Calculated properties

Ti2CoZn (110) in P4/mmm, 4.2 Å film by PBEsol+DMFT => Sommerfeld coefficient γ 17.184 mJ/(mol K²)